We ran SevenNet-0 (machine-learned potential) on Ba2Zn2O2SeTe (P3m1) and found that its G_VRH is 18.48 GPa, its Hill-averaged Young's modulus is 49.12 GPa, its elastic stiffness c11 is 73.62 GPa, its elastic stiffness c12 is 39.60 GPa, its elastic stiffness c13 is 34.20 GPa and its elastic stiffness c33 is 68.88 GPa. We ran MACE-MPA-0 (machine-learned potential) on Sc4Pt3Zn (P4/mmm, #123) and found that its G_VRH is 43.14 GPa, its Hill-averaged Young's modulus is 114.7 GPa, its elastic stiffness c11 is 147.9 GPa, its elastic stiffness c12 is 97.14 GPa, its elastic stiffness c13 is 90.30 GPa and its elastic stiffness c33 is 154.6 GPa. When BeNaAgSnSe4 (I-4, #82) is calculated with DFT-PBEsol, the G_VRH is 13.79 GPa, the Hill-averaged Young's modulus is 37.66 GPa, the highest Γ-point phonon frequency of the simulation cell is 507.9 cm^-1, the mixing enthalpy with respect to I-42m BeAg2SnSe4 and I-42m BeNa2SnSe4 is 3.211 meV atom⁻¹ and the Poisson's ratio (Hill) is 0.365. We ran DFT-HSE06 on Mn3Al2Si (Cmmm, #65) (remark: doubtful) and found that its G_VRH is 59.99 GPa, its Hill-averaged Young's modulus is 142.8 GPa, its Poisson's ratio (Hill) is 0.190, its isotropic aggregate V_P is 5.799 km s⁻¹, its shear sound speed (polycrystalline) is 3.587 km s⁻¹ and its Θ_D (elastic) is 481.3 K. When CaIrAl3 (I4mm, #107) is calculated with PET-OMat-S (machine-learned potential), the G_VRH is 26.01 GPa, the Hill-averaged Young's modulus is 70.21 GPa, the elastic stiffness c11 is 101.0 GPa, the elastic stiffness c12 is 55.54 GPa, the elastic stiffness c13 is 68.67 GPa and the elastic stiffness c33 is 123.0 GPa. We ran SevenNet-0 (machine-learned potential) on CrW3 (Immm, #71) and found that its G_VRH is 42.63 GPa, its Hill-averaged Young's modulus is 122.0 GPa, its highest Γ-point phonon frequency of the simulation cell is 220.6 cm^-1, its Poisson's ratio (Hill) is 0.431, its isotropic aggregate V_P is 4.609 km s⁻¹ and its shear sound speed (polycrystalline) is 1.609 km s⁻¹. When K3H2Cl (P-3m1) is calculated with DFT-PBEsol, the G_VRH is 9.92 GPa, the Hill-averaged Young's modulus is 24.42 GPa, the elastic stiffness c11 is 26.82 GPa, the elastic stiffness c12 is 8.82 GPa and the elastic stiffness c13 is 9.55 GPa. We ran PET-OMat-S (machine-learned potential) on Ga4Se2Te3S (P1, #1) and found that its G_VRH is 16.91 GPa, its Hill-averaged Young's modulus is 40.63 GPa, its highest Γ-point phonon frequency of the simulation cell is 283.5 cm^-1, its mixing enthalpy with respect to Imm2 Ga2SeTe2 and Imm2 Ga2SeS2 is 15.51 meV atom⁻¹, its Poisson's ratio (Hill) is 0.201 and its isotropic aggregate V_P is 3.068 km s⁻¹. When MgPd5 (Cmmm, #65) is calculated with PET-MAD-S 1.6 (machine-learned potential), the G_VRH is 45.34 GPa, the Hill-averaged Young's modulus is 122.8 GPa, the Poisson's ratio (Hill) is 0.354, the isotropic aggregate V_P is 4.426 km s⁻¹, the shear sound speed (polycrystalline) is 2.103 km s⁻¹ and the Θ_D (elastic) is 285.5 K. We ran SevenNet-l3i5 (machine-learned potential) on CaAgBr4 (I4/mcm, #140) and found that its G_VRH is 5.77 GPa, its Hill-averaged Young's modulus is 16.14 GPa, its elastic stiffness c11 is 36.30 GPa, its elastic stiffness c12 is 22.98 GPa, its elastic stiffness c13 is 19.64 GPa and its elastic stiffness c33 is 41.26 GPa. We ran PET-MAD-S 1.6 (machine-learned potential) on Ti6InBi (Pm-3, #200) and found that its G_VRH is 22.96 GPa, its Hill-averaged Young's modulus is 63.93 GPa, its elastic stiffness c11 is 178.5 GPa, its elastic stiffness c12 is 59.48 GPa, its elastic stiffness c44 is 10.58 GPa and its Poisson's ratio (Hill) is 0.393. We ran PET-OMat-S (machine-learned potential) on MgSnPAs (Cc, #9) and found that its G_VRH is 25.95 GPa, its Hill-averaged Young's modulus is 66.36 GPa, its highest Γ-point phonon frequency of the simulation cell is 336.4 cm^-1, its Poisson's ratio (Hill) is 0.279, its isotropic aggregate V_P is 4.702 km s⁻¹ and its shear sound speed (polycrystalline) is 2.605 km s⁻¹. When Nb2Re2S7Te (Pm, #6) is calculated with rVV10, the G_VRH is 31.83 GPa, the Hill-averaged Young's modulus is 79.47 GPa and the Poisson's ratio (Hill) is 0.248. When Y6Al2O (Fm-3m, #225) is calculated with DFT-r2SCAN, the G_VRH is 39.84 GPa, the Hill-averaged Young's modulus is 99.42 GPa, the elastic stiffness c11 is 107.5 GPa, the elastic stiffness c12 is 44.82 GPa, the elastic stiffness c44 is 46.79 GPa and the Poisson's ratio (Hill) is 0.248. When Hf2TiSiO8 (I-4m2, #119) is calculated with DFT-PBEsol, the G_VRH is 79.83 GPa, the Hill-averaged Young's modulus is 213.8 GPa, the highest Γ-point phonon frequency of the simulation cell is 962.2 cm^-1, the mixing enthalpy with respect to I41/amd HfSiO4 and I41/amd HfTiO4 is 9.638 meV atom⁻¹, the Poisson's ratio (Hill) is 0.339 and the isotropic aggregate V_P is 6.922 km s⁻¹. When WNi2Si3 (R3m) is calculated with PET-OMat-S (machine-learned potential), the G_VRH is 51.51 GPa, the Hill-averaged Young's modulus is 139.8 GPa, the elastic stiffness c11 is 215.9 GPa, the elastic stiffness c12 is 122.9 GPa, the elastic stiffness c13 is 134.5 GPa and the elastic stiffness c33 is 262.0 GPa. We ran PET-OMat-S (machine-learned potential) on Ta4OsFe3 (P4/mmm, #123) and found that its G_VRH is 71.78 GPa, its Hill-averaged Young's modulus is 194.6 GPa, its elastic stiffness c11 is 326.2 GPa, its elastic stiffness c12 is 159.6 GPa, its elastic stiffness c13 is 186.8 GPa and its elastic stiffness c33 is 304.8 GPa. When Mg2CdHg4Te7 (R3m, #160) is calculated with PET-OMat-S+D3(BJ) (machine-learned potential), the G_VRH is 12.10 GPa, the Hill-averaged Young's modulus is 32.88 GPa, the elastic stiffness c11 is 60.29 GPa, the elastic stiffness c12 is 31.36 GPa, the elastic stiffness c13 is 26.31 GPa and the elastic stiffness c33 is 60.43 GPa. When Sn2Se3Te (P3m1, #156) is calculated with HSE06+D3(BJ), the G_VRH is 20.99 GPa, the Hill-averaged Young's modulus is 53.46 GPa, the elastic stiffness c11 is 102.5 GPa, the elastic stiffness c12 is 32.61 GPa, the elastic stiffness c13 is 20.87 GPa and the elastic stiffness c33 is 40.65 GPa. When YbRuO3 (Pnma, #62) is calculated with MACE-MPA-0 (machine-learned potential), the G_VRH is 56.01 GPa, the Hill-averaged Young's modulus is 153.5 GPa, the Poisson's ratio (Hill) is 0.370, the isotropic aggregate V_P is 5.331 km s⁻¹, the shear sound speed (polycrystalline) is 2.423 km s⁻¹ and the Θ_D (elastic) is 363.3 K. When CaPdGa2Pb (I4mm) is calculated with PET-OMat-S (machine-learned potential), the G_VRH is 15.88 GPa, the Hill-averaged Young's modulus is 43.33 GPa, the elastic stiffness c11 is 62.73 GPa, the elastic stiffness c12 is 43.63 GPa, the elastic stiffness c13 is 47.66 GPa and the elastic stiffness c33 is 84.91 GPa. When WCo2 (C2/m, #12) is calculated with PET-OMat-S (machine-learned potential), the G_VRH is 110.9 GPa, the Hill-averaged Young's modulus is 290.8 GPa, the Poisson's ratio (Hill) is 0.311, the isotropic aggregate V_P is 5.435 km s⁻¹, the shear sound speed (polycrystalline) is 2.847 km s⁻¹ and the Θ_D (elastic) is 411.8 K. We ran DFT (LDA) on TiFe2Si (Fm-3m, #225) (on the lattice of TiFe2Ge) and found that its G_VRH is 141.8 GPa, its Hill-averaged Young's modulus is 350.5 GPa, its elastic stiffness c11 is 430.8 GPa, its elastic stiffness c12 is 116.2 GPa and its elastic stiffness c44 is 132.3 GPa. We ran MACE-MPA-0 (machine-learned potential) on SrMg2Cd6 (Immm, #71) and found that its G_VRH is 15.28 GPa, its Hill-averaged Young's modulus is 39.49 GPa, its Poisson's ratio (Hill) is 0.292, its isotropic aggregate V_P is 2.959 km s⁻¹, its shear sound speed (polycrystalline) is 1.603 km s⁻¹ and its Θ_D (elastic) is 181.8 K. We ran SevenNet-l3i5+D3(BJ) (machine-learned potential) on orthorhombic perovskite yttrium orthoscandate and found that its G_VRH is 76.30 GPa, its Hill-averaged Young's modulus is 198.3 GPa, its Poisson's ratio (Hill) is 0.300, its isotropic aggregate V_P is 7.378 km s⁻¹, its shear sound speed (polycrystalline) is 3.945 km s⁻¹ and its Θ_D (elastic) is 568.0 K. When La2NiInC (P4/mmm, #123) is calculated with PET-OMat-S (machine-learned potential), the G_VRH is 21.61 GPa, the Hill-averaged Young's modulus is 59.23 GPa, the elastic stiffness c11 is 123.3 GPa, the elastic stiffness c12 is 36.19 GPa, the elastic stiffness c13 is 48.01 GPa and the elastic stiffness c33 is 196.7 GPa. When TiCoAs (Pnma, #62) is calculated with SevenNet-l3i5 (machine-learned potential), the G_VRH is 54.69 GPa, the Hill-averaged Young's modulus is 146.1 GPa, the Poisson's ratio (Hill) is 0.336, the isotropic aggregate V_P is 5.480 km s⁻¹, the shear sound speed (polycrystalline) is 2.725 km s⁻¹ and the Θ_D (elastic) is 380.9 K. When lanthanum(III) oxide (P-3m1, #164) (on the lattice of Pu2O3) is calculated with DFT-PBEsol, the G_VRH is 63.40 GPa, the Hill-averaged Young's modulus is 172.6 GPa, the elastic stiffness c11 is 337.2 GPa, the elastic stiffness c12 is 237.6 GPa and the elastic stiffness c13 is 166.1 GPa. When beta-cristobalite silicon(IV) oxide (I-42d, #122) is calculated with BEEF-vdW, the G_VRH is 31.22 GPa, the Hill-averaged Young's modulus is 68.87 GPa, the elastic stiffness c11 is 88.71 GPa, the elastic stiffness c12 is -34.53 GPa and the elastic stiffness c13 is 20.46 GPa. Measurements on SiO2 (amorphous) find a Young's modulus of 70 GPa (bulk). Measurements on SiO2 (amorphous, vitreous) find a shear modulus of 31 GPa (298 K). We ran PET-OMAD-S (machine-learned potential) on NbV2C2 (R-3m, #166) and found that its G_VRH is 108.5 GPa, its Hill-averaged Young's modulus is 281.4 GPa, its elastic stiffness c11 is 419.7 GPa, its elastic stiffness c12 is 119.1 GPa, its elastic stiffness c13 is 148.0 GPa and its elastic stiffness c33 is 400.4 GPa. We ran SevenNet-l3i5 (machine-learned potential) on Zn2SSe (P3m1, #156) and found that its G_VRH is 24.59 GPa, its Hill-averaged Young's modulus is 65.20 GPa, its elastic stiffness c11 is 97.51 GPa, its elastic stiffness c12 is 50.10 GPa, its elastic stiffness c13 is 37.86 GPa and its elastic stiffness c33 is 114.2 GPa. When CoNiCu (P4/nmm, #129) is calculated with EAM (force field), the G_VRH is 67.22 GPa, the Hill-averaged Young's modulus is 175.0 GPa, the elastic stiffness c11 is 265.2 GPa, the elastic stiffness c12 is 59.30 GPa, the elastic stiffness c13 is 122.0 GPa and the elastic stiffness c33 is 187.8 GPa.